With r²SCAN, we obtain for HfNH (#216) a unit cell volume (Z = 4) of 121.7 Å³ and a volume per atom of 10.14 Å³. Calculations on Hf2Zr2Al3 (#191) with r²SCAN yield a unit cell volume of 136.0 Å³, a number of formula units Z of 1 and a volume per atom of 19.43 Å³.